{"formula": "Pr3AsBr3", "sg": "I4_132", "case": "neutral point defect V_Br", "xc": "r2SCAN+rVV10", "remark": "4f moments left out", "total magnetic moment change ΔM upon vacancy formation [μ_B]": 0.00}
{"formula": "Bi10Se3", "sg": "R-3m", "case": "neutral point defect V_Bi", "xc": "r2SCAN+rVV10", "total magnetic moment change ΔM upon vacancy formation [μ_B]": 0.00}
{"formula": "SrRuO3", "sg": "Pnma", "case": "neutral O vacancy", "xc": "r²SCAN", "total magnetic moment change ΔM upon vacancy formation [μ_B]": 0.00}
{"formula": "BiSiAsO6", "sg": "P312", "case": "neutral O vacancy", "xc": "r²SCAN", "total magnetic moment change ΔM upon vacancy formation [μ_B]": 0.00}
{"formula": "BaGeSi3O9", "sg": "P-6c2", "case": "neutral O vacancy", "xc": "r²SCAN", "total magnetic moment change ΔM upon vacancy formation [μ_B]": 0.00}